Crystal, Symmetry, Case, Functional, Remark, Result
Zn2Rb2AsP, P-6m2, "phosphorus-on-zinc antisite defect (P_Zn), site 1c at 1/3 2/3 0", r²SCAN+rVV10 with HSE06 band edges, further charges may be stable, unpaired electron number in the q = +1 state 0.00; unpaired electron number in the q = 0 state 1; unpaired electron number in the q = -1 state 0.00
SbO2H5Cl6, C2/c, -, r²SCAN+rVV10 shifted to the HSE06 gap, -, refractive index at 589 nm in a direction 24° from the a axis 1.81; refractive index n along [010] at λ = 589 nm 1.83; n at 589 nm along the indicatrix axis 49° from the crystallographic c axis 1.84
Ni8Co4Fe, C2/m, at 8 GPa, CHGNet 0.3.0 (machine-learned potential), -, average volume per atom 10.4 Å^3/atom
zinc gallium telluride (ZnGa2Te4), I-42m, -, r²SCAN+rVV10, -, formation energy from the elements -0.44 eV atom⁻¹
CaPdZn2, Cmcm, -, r2SCAN, -, formation energy from the elements -0.51 eV atom⁻¹
Bi2WTi4, I4/mcm, -, r2SCAN, -, formation energy from the elements -0.15 eV atom⁻¹
Sc2BaS3 (11-20) surface, P-3m1, 5.7 Å film, PBEsol, -, density of states within about 0.2 eV of the Fermi energy 0.435 states/eV per atom
In2AgSr2, C2/m, -, r2SCAN, -, elastic tensor component C44 21.6 GPa; elastic tensor component C55 15.5 GPa; elastic tensor component C66 16.5 GPa; elastic tensor component C15 2.7 GPa; elastic tensor component C25 3.2 GPa; elastic tensor component C35 -1.9 GPa
Sr5Zr3F22, P21212, -, r2SCAN, signs depend on the cell's orientation, clamped-ion electro-optic coefficient r52 0.00 pm/V; clamped-ion electro-optic coefficient r63 0.00 pm/V; clamped-ion electro-optic coefficient r41 0.00 pm/V
Zr4AlCN4, Imm2, on the lattice of Zr4CrCN4, r2SCAN, -, density of states within about 0.2 eV of the Fermi energy 0.225 states/eV per atom
In2FeSbO7, Imma, -, r²SCAN+U, -, convex hull distance ΔE_hull 84 meV atom⁻¹; ρ_calc 6.74 g/cm^3; heat of formation with spin-orbit effects included -1.732 eV atom⁻¹
BiAg2SbSe4, Imma, -, r²SCAN shifted to the HSE06 gap, -, calculated onset–gap separation (E_onset − E_gap) 0.84 eV; threshold energy for direct absorption of 10 per micrometer 1.57 eV; α_dir(589 nm) 38 per μm; ideal PCE at 0.5 μm absorber thickness (direct transitions only) 9.8 %
Zn3Ti2Hf, P4/mmm, -, PBEsol, -, formation energy from the elements -0.21 eV atom⁻¹
La(CN2)Cl, P21/m, "S on N's site, site 2e at 0.12 0.25 0.88", r²SCAN with HSE06 band edges, -, "E_ZPL (hole capture, initial charge -1) 2.85 eV; lattice relaxation energy for hole capture by the -1 charge state 1.03 eV; average phonon energy ⟨ħω⟩ for hole trapping at a defect of charge -1 85 meV; lower limit on the Huang–Rhys factor for hole capture by a center of charge -1 12.1; luminescence peak if a centre of charge -1 captures a hole radiatively 1.81 eV"
V5O12, C2, -, r²SCAN+U, -, convex hull distance ΔE_hull 109 meV atom⁻¹; ρ_calc 3.79 g/cm^3
NiVGe, Pnma, -, PBEsol, -, rigidity modulus 66 GPa; E-modulus 177 GPa
Lu3Si5 on a SiGe(110) substrate, -, -, r²SCAN with HSE06 band edges, -, Schottky barrier to the conduction band 0.80 eV; Schottky barrier to the valence band 0.23 eV
Zr2GaAl3, P63/mmc, -, r2SCAN, -, ρ_calc 5.30 g/cm^3; formation energy ΔEcp relative to the most competing phases 23 meV atom⁻¹; crystal binding energy relative to isolated atoms 4.77 eV atom⁻¹; DOS at the Fermi level 0.26 per eV per atom
Ag3SbS4, Pmn2_1, -, r2SCAN, without LO-TO splitting, highest optical phonon frequency at Γ 353 cm^-1
PuTlH2Br8, P-1, -, r²SCAN+rVV10, -, magnitude of the Pu spin magnetic moment with spin-orbit coupling 3.27 Bohr magnetons
Mg2Cs2Te3, C2/m, -, r²SCAN+rVV10, -, mean Bader atomic volume of cesium 41.2 Å3; mean Bader atomic volume of magnesium 7.5 Å3; mean Bader atomic volume of tellurium 59.3 Å3
Li2GeWO6, R3, -, r²SCAN shifted to the HSE06 gap, -, threshold energy for direct absorption of 1 per micrometer 4.36 eV; calculated onset–gap separation (E_onset − E_gap) 0.03 eV; threshold energy for direct absorption of 10 per micrometer 4.98 eV; α_dir(589 nm) 0.00 per μm; ideal PCE at 0.5 μm absorber thickness (direct transitions only) 0.0 %
GaTi3Hf3Sb2, P-62m, -, r2SCAN, "metallic, and in good metals electrons carry most of the heat", ratio of bulk modulus to shear modulus 1.83; longitudinal wave speed cL 4.86 km/s; shear sound velocity 2.73 km/s; vm 3.04 km/s; Debye temp. 336 K; minimum lattice thermal conductivity κ_min 0.79 W/m-K
Cr2O5, P212121, -, HSE06, -, calculated smallest valence-to-conduction band separation at the same k-point 1.93 eV